First-principles data

Ca₅Y₂O₈ (Immm, #71), ion: Cu, by: interstitial, directions: 1 / r2SCAN (on a learned potential's structures, which DFT didn't relax again where its forces were small, with any size correction from that potential's own relaxations) / migration barrier for interstitial Cu along the easiest path: 4.15 eV
petedunnite (CaZnSi₂O₆) / r2SCAN (on a learned potential's structures, which DFT didn't relax again where its forces were small, with any size correction from that potential's own relaxations) / migration barrier for interstitial Cu along the easiest path: 0.15 eV